Task: estimate the r²SCAN+rVV10 result for ZnSnO2 (space group P4/nmm, #129).
Answer: volume of the conventional unit cell (8 atoms) 115.5 Å³

Task: estimate the DFT-r2SCAN result for Ba25TiF54 (space group P1).
Answer: cell volume (Z = 1) 1598 Å³

Task: estimate the PET-MAD-S 1.6 (machine-learned potential) result for LiAs (lithium monoarsenide) (space group P21/c, #14).
Answer: unit cell volume 288.8 Å³ and number of atoms in the cell 16

Task: estimate the MACE-MPA-0 (machine-learned potential) result for Mo (space group Im-3m).
Answer: unit cell volume 31.29 Å³ and number of atoms in the cell 2